tungsten oxytetrafluoride (space group I4, No. 79) by r2SCAN+rVV10 and r2SCAN -> strongest Raman line 895 cm-1, strongest Raman line percent of area 50, strongest Raman line efficiency 230 ×10⁻⁹ per cm per sr, total Raman efficiency 470 ×10⁻⁹ per cm per sr, mean electronic permittivity 2.67
aluminum tantalate (space group Pnc2, No. 30) by r²SCAN -> strongest Raman line 761 cm-1, strongest Raman line percent of area 29, strongest Raman line efficiency 160 ×10⁻⁹ per cm per sr, total Raman efficiency 560 ×10⁻⁹ per cm per sr, mean electronic permittivity 4.32